DFT results

According to r2SCAN+rVV10, Rb3 S8 Sm3 U1 (R-3m) has a net moment without 4f moments of 0.00 μB per formula unit.
According to r2SCAN, Ir1 K2 O7 Sm2 (R-3c) has a net moment without 4f moments of 0.00 μB per formula unit.
According to r2SCAN+rVV10, Dy6 Fe1 Te2 (P-62m) has a net moment without 4f moments of 0.88 μB per formula unit, a magnetisation without 4f moments of 0.043 T and a spin polarisation at Fermi level percent without 4f moments of -6.
According to r2SCAN+U, ErCu(TeO3)2Cl (P21/c) has a net moment without 4f moments of 0.00 μB per formula unit.
According to r2SCAN, Ca3 N6 Nd2 Pu1 (C2/m) has a net moment without 4f moments of 2 μB per formula unit and a magnetisation without 4f moments of 0.12 T.
According to r2SCAN, Dy1 F8 Li2 Zr1 (I-4) has a net moment without 4f moments of 1 μB per formula unit and a magnetisation without 4f moments of 0.084 T.
At the r2SCAN level, TbMnB4 (Pbam) shows a net moment without 4f moments of 0.00 μB per formula unit.
At the r2SCAN level, C1 Co1 Tm1 (P42/mmc) shows a net moment without 4f moments of 0.00 μB per formula unit.